First-principles data

P4/nmm SmSF(001) on Fm-3m Na2S(111) by r²SCAN+rVV10 => work of separation per unit area 0.364 J/m², shortest interatomic distance across the interface 2.74 Å, dipole-induced potential shift at the interface 0.949 eV
cubic NaBr(100) on top of orthorhombic KAuO2(010) by r²SCAN+rVV10 => work of separation per unit area 0.172 J/m², shortest interatomic distance across the interface 3.41 Å, dipole-induced potential shift at the interface 0.309 eV
Fm-3m ZrB12(100) on P6/mmm YGa2(10-11) by r²SCAN+rVV10 => work of separation per unit area 2.64 J/m², shortest interatomic distance across the interface 2.02 Å, Φ(ZrB12) − Φ(YGa2) 0.88 eV
cubic YAg(111) on top of trigonal Sb2Te(0001) by r²SCAN+rVV10 => work of separation per unit area 2.70 J/m², shortest interatomic distance across the interface 2.96 Å, Φ(YAg) − Φ(Sb2Te) -1.82 eV
Cmcm Nb2B3(010) on R-3m Ba2NF(0001) by r²SCAN+rVV10 (remark: this method failed a lab check: work of separation) => work of separation per unit area 1.26 J/m²
trigonal SrSb2O6(10-11) on top of rhombohedral MgAl2Se4(0001) by r²SCAN+rVV10 => work of separation per unit area 0.30 J/m², shortest interatomic distance across the interface 3.04 Å, dipole-induced potential shift at the interface 0.46 eV
cubic NdCd(111) on top of trigonal HfTe2(0001) by r²SCAN+rVV10 => work of separation per unit area 1.31 J/m², shortest interatomic distance across the interface 3.05 Å, Φ(NdCd) − Φ(HfTe2) -2.42 eV
hexagonal YSF(0001) on top of hexagonal Al5C3N(0001) by r²SCAN+rVV10 => work of separation per unit area 0.771 J/m², shortest interatomic distance across the interface 1.82 Å, dipole-induced potential shift at the interface 1.45 eV
rhombohedral Bi2Te3(0001) on top of rhombohedral Bi4Te3(10-14) by r²SCAN+rVV10 => work of separation per unit area 0.277 J/m², shortest interatomic distance across the interface 3.43 Å, dipole-induced potential shift at the interface 0.245 eV
tetragonal Ba2HfS4(001) on top of cubic BaS(100) by r²SCAN+rVV10 => work of separation per unit area 0.444 J/m², shortest interatomic distance across the interface 3.07 Å, dipole-induced potential shift at the interface 0.211 eV
Aea2 Si2CN4(100) on F-43m ZnTe(110) by r²SCAN+rVV10 => work of separation per unit area 0.481 J/m², shortest interatomic distance across the interface 1.96 Å, dipole-induced potential shift at the interface 1.11 eV
hexagonal BN(0001) on top of tetragonal CuInS2(110), coincidence cell 2 by r²SCAN+rVV10 => work of separation per unit area 0.269 J/m², shortest interatomic distance across the interface 3.27 Å, dipole-induced potential shift at the interface -0.240 eV
R3m InSe(0001) on Fm-3m Ar(111) by r²SCAN+rVV10 => work of separation per unit area 0.11 J/m², shortest interatomic distance across the interface 3.84 Å, dipole-induced potential shift at the interface 0.05 eV
two-layer LaTe3 slab by r²SCAN+rVV10 (remark: this method failed a lab check: work of separation) => separation energy per unit area 0.349 J/m²
F-43m ZnS(110) on P2/c InTaO4(110) by r²SCAN+rVV10 => work of separation per unit area 1.25 J/m², shortest interatomic distance across the interface 2.01 Å, dipole-induced potential shift at the interface 0.55 eV
cubic TaN(100) on top of monoclinic Ga2Se3(010) by r²SCAN+rVV10 (remark: this method failed a lab check: work of separation) => work of separation per unit area 1.27 J/m²
tetragonal InGaSb2(001) [zincblende (100)] on top of tetragonal ZnGa2Te4(001) by r²SCAN+rVV10 => work of separation per unit area 1.24 J/m², shortest interatomic distance across the interface 2.59 Å, dipole-induced potential shift at the interface -0.44 eV
P-3m1 Sc2C(0001) on R-3m Bi2Te3(0001) by r²SCAN+rVV10 (remark: this method failed a lab check: work of separation) => work of separation per unit area 1.80 J/m²
hexagonal BaNiO3(10-10) on top of rhombohedral NaBiO3(0001) by r²SCAN+rVV10 => work of separation per unit area 0.95 J/m², shortest interatomic distance across the interface 2.21 Å, dipole-induced potential shift at the interface -0.36 eV
Fm-3m CoSi2(110) on P4/nmm CaHI(001) by r²SCAN+rVV10 (remark: this method failed a lab check: work of separation) => work of separation per unit area 0.28 J/m²
cubic Ag(110) on top of orthorhombic Te2SO7(010), coincidence cell 2 by r²SCAN+rVV10 (remark: this method failed a lab check: work of separation) => work of separation per unit area 0.220 J/m²
orthorhombic CaB2O4(101) on top of orthorhombic ZnCl2(010) by r²SCAN+rVV10 => work of separation per unit area 0.660 J/m², shortest interatomic distance across the interface 1.97 Å, dipole-induced potential shift at the interface -1.15 eV
bilayer ScOBr by r²SCAN+rVV10 => separation energy per unit area 0.216 J/m², shear stiffness 14.8 GPa/nm, vertical gap between the layers' outermost atomic centres 2.87 Å
rhombohedral Sb2Te3(0001) on top of cubic Mg2Sn(111) by r²SCAN+rVV10 => work of separation per unit area 0.475 J/m², shortest interatomic distance across the interface 2.96 Å, dipole-induced potential shift at the interface 0.665 eV
cubic HgF2(110) on top of cubic ZnS(110) by r²SCAN+rVV10 => work of separation per unit area 1.37 J/m², shortest interatomic distance across the interface 1.93 Å, dipole-induced potential shift at the interface -0.63 eV
rhombohedral GaGeTe(0001) on top of orthorhombic GeS(001) by r²SCAN+rVV10 => work of separation per unit area 0.20 J/m², shortest interatomic distance across the interface 3.45 Å, dipole-induced potential shift at the interface -0.15 eV
La(001) on V-ended V3Si(111) (A15 structure) by r²SCAN+rVV10 => interface separation energy 2.61 J/m², W_ad (capped at 2γ_metal) 1.68 J/m², contact angle (CA) 0 °, metal–substrate distance 1.94 Å
cubic Al(100) on top of hexagonal GaN(10-10) by r²SCAN+rVV10 (remark: this method failed a lab check: work of separation) => work of separation per unit area 2.08 J/m²
Pm-3m Ti3AlN(111) on Pm-3m LaB6(111) by r²SCAN+rVV10 => work of separation per unit area 3.92 J/m², shortest interatomic distance across the interface 2.37 Å, Φ(Ti3AlN) − Φ(LaB6) 0.748 eV
orthorhombic Fe3C(010) on top of rhombohedral B6O(10-11) by r²SCAN+rVV10 (remark: this method failed a lab check: work of separation) => work of separation per unit area 3.98 J/m²
hexagonal C(0001) on top of rhombohedral Bi2Te3(0001) by r²SCAN+rVV10 (remark: this method failed a lab check: work of separation) => work of separation per unit area 0.282 J/m²
cubic Ag(111) on top of tetragonal ZnCN2(110) by r²SCAN+rVV10 (remark: this method failed a lab check: work of separation) => work of separation per unit area 0.727 J/m²